Compound, Symmetry, System, Method, Remark, Result, lab value
hexagonal ZrAl2, "P6/mmm, hexagonal", uniaxial [1-100] strain of -4.5%, r2SCAN, -, lowest zone-centre optic mode frequency (negative when imaginary) 148.4 cm-1, -
cubic Hf3SiC, "Pm-3m, cubic", -, PBEsol, -, lowest zone-centre optic mode frequency (negative when imaginary) 39.87 cm-1, -
orthorhombic GeSSe, "Pmn21, orthorhombic", -, r2SCAN+D3(BJ), -, lowest zone-centre optic mode frequency (negative when imaginary) 25.45 cm-1, -
3R-TaS2, -, -, rev-vdW-DF2, -, lowest zone-centre optic mode frequency (negative when imaginary) 226.8 cm-1, -
tetragonal CuGeP2, "I-42d, tetragonal", (001)-plane biaxial strain: +1%, PET-OMat-S (machine-learned potential), -, lowest zone-centre optic mode frequency (negative when imaginary) 96.14 cm-1, -
alpha-Bi2Te3, -, -, rVV10, -, "lowest zone-centre optic mode frequency (negative when imaginary) 38.01 cm-1; mean κ_lat (T = 300 K) 1.452 W/m-K; κL (⊥ c, 300 K) 1.769 W/m-K; average lattice thermal conductivity of the isotopically pure crystal at 300 K 1.461 W/m-K", "thermal conductivity 1.5 W/(m K) (300 K, lattice part), thermal conductivity 2 W/(m K) (single crystal, 2.3e+19 carriers per cm³, in the basal plane, 300 K, n-type)"
monoclinic BaAu2Bi2, "P21/m, monoclinic", lattice fixed to that of BaAu2Sb2, PBEsol, -, lowest zone-centre optic mode frequency (negative when imaginary) 30.91 cm-1, -
tetragonal AgCuCdSiSe4, "I-4, tetragonal", uniaxial [110] strain of +3.6%, PBEsol, -, lowest zone-centre optic mode frequency (negative when imaginary) 29.75 cm-1, -
rhombohedral InScO3, "R32, rhombohedral", -, PET-MAD-S 1.6+D3(BJ) (machine-learned potential), -, "lowest zone-centre optic mode frequency (negative when imaginary) 170.4 cm-1; mean κ_lat (T = 300 K) 11.86 W/m-K; κL (⊥ c, 300 K) 11.32 W/m-K; c-axis lattice thermal conductivity at 300 K 12.92 W/m-K; average lattice thermal conductivity of the isotopically pure crystal at 300 K 11.86 W/m-K", -
orthorhombic Al4CO4, "Cmc21, orthorhombic", uniaxial [010] strain of -2%, r2SCAN+D3(BJ)-ATM, -, lowest zone-centre optic mode frequency (negative when imaginary) 160.3 cm-1; mean electronic dielectric constant ε∞ 3.155; mean long-wavelength refractive index 1.776, "unstrained Al4CO4 (orthorhombic): refractive index 2.01 (at 589 nm, greatest principal value)"
trigonal MgZn7S6Se2, "P3m1, trigonal", -, PET-OMAD-S (machine-learned potential), -, "lowest zone-centre optic mode frequency (negative when imaginary) 27.28 cm-1; mean κ_lat (T = 300 K) 11.85 W/m-K; κL (⊥ c, 300 K) 13.68 W/m-K; c-axis lattice thermal conductivity at 300 K 8.195 W/m-K; average lattice thermal conductivity of the isotopically pure crystal at 300 K 12.35 W/m-K", -
Ti3In2, R-3m, -, PBEsol, -, lowest zone-centre optic mode frequency (negative when imaginary) 108.9 cm-1, -
cubic Ta3Te, "Pm-3n, cubic", -, LDA, -, lowest zone-centre optic mode frequency (negative when imaginary) 90.18 cm-1, -
NaTaOCl4, C2, "-2.4% biaxial strain in the (100) plane, other dimensions held", HSE06+D3(BJ), -, lowest zone-centre optic mode frequency (negative when imaginary) 37.49 cm-1, -
AgNCO, P21/m, -1.5% uniaxial strain along [100], HSE06+D3, -, lowest zone-centre optic mode frequency (negative when imaginary) 39.28 cm-1, -
tetragonal Ca2In2O5, "I-42m, tetragonal", -, PBEsol, -, lowest zone-centre optic mode frequency (negative when imaginary) 148.5 cm-1; mean electronic dielectric constant ε∞ 4.443; mean long-wavelength refractive index 2.108; Δn (ne − no) 0.061, -
trigonal SrMn2Sb2, "P-3m1, trigonal", -, PET-OMat-S (machine-learned potential), not the ground state; doubtful: it relaxed to a cell whose proportions differ from the given one's by over 8%, lowest zone-centre optic mode frequency (negative when imaginary) 53.97 cm-1, -
rhombohedral Ti2IrN, "R-3m, rhombohedral", -, PBEsol, -, lowest zone-centre optic mode frequency (negative when imaginary) 113.3 cm-1; phonon-induced electrical resistivity parallel to the basal plane at 300 K 19.84 μΩ-cm; phonon-induced electrical resistivity in the c direction at 300 K 57.55 μΩ-cm; λ 0.618; electron MFP at 300 K 3.462 nm, -
orthorhombic GeCu2O4, "Fddd, orthorhombic", "+2% equibiaxial strain in (110), other strain components zero", HSE06, -, lowest zone-centre optic mode frequency (negative when imaginary) 118.8 cm-1, -
trigonal SnGeC6, "P3m1, trigonal", -, r2SCAN, -, lowest zone-centre optic mode frequency (negative when imaginary) 94.49 cm-1, -
rhombohedral Hg2Zn3Se4Te, "R3m, rhombohedral", at a pressure of 6 GPa, Stillinger-Weber (force field), -, lowest zone-centre optic mode frequency (negative when imaginary) 33.19 cm-1, -
cubic MnRuPdAl, "F-43m, cubic", lattice fixed to that of MnRuNiAl, HSE06, -, lowest zone-centre optic mode frequency (negative when imaginary) 220.0 cm-1, -
tetragonal MnFe2Ni, "I4/mmm, tetragonal", "+2% equibiaxial strain in (001), other strain components zero", r2SCAN, doubtful: it relaxed to a cell whose proportions differ from the given one's by over 8%, lowest zone-centre optic mode frequency (negative when imaginary) 164.8 cm-1, -
Sc6CoNi3Zn2, I4mm, +1.6% biaxial strain in the (001) plane, r2SCAN, -, lowest zone-centre optic mode frequency (negative when imaginary) 75.92 cm-1, -
orthorhombic TiNbC2, "Pmm2, orthorhombic", -, r2SCAN, -, lowest zone-centre optic mode frequency (negative when imaginary) -74.12 cm-1, -
cubic YAuAgMg, "F-43m, cubic", -, PBEsol, -, lowest zone-centre optic mode frequency (negative when imaginary) 66.61 cm-1; electron MFP at 300 K 5.187 nm, -
tetragonal Pb3Si5, "I-42m, tetragonal", lattice fixed to that of Sn3Si5, HSE06, -, lowest zone-centre optic mode frequency (negative when imaginary) 48.07 cm-1, -
monoclinic Zn4S3Se, "Cm, monoclinic", -, r2SCAN, -, lowest zone-centre optic mode frequency (negative when imaginary) 64.36 cm-1; mean electronic dielectric constant ε∞ 5.606; mean long-wavelength refractive index 2.368, -
AlSeI, C2/m, -, SevenNet-l3i5+D3(BJ) (machine-learned potential), -, lowest zone-centre optic mode frequency (negative when imaginary) 33.07 cm-1, -
BaCaIr2Ge6, Amm2, -, r2SCAN, -, lowest zone-centre optic mode frequency (negative when imaginary) 77.10 cm-1, -
Cd2Cu2SiGe, P-6m2, -, r2SCAN, doubtful: it relaxed to a cell whose proportions differ from the given one's by over 8%, lowest zone-centre optic mode frequency (negative when imaginary) -37.11 cm-1, -
rhombohedral Li3AgCl4, "R3m, rhombohedral", (0001)-plane biaxial strain: +1%, PBEsol, -, lowest zone-centre optic mode frequency (negative when imaginary) 23.73 cm-1; mean electronic dielectric constant ε∞ 2.862; mean long-wavelength refractive index 1.692; Δn (ne − no) -0.011, -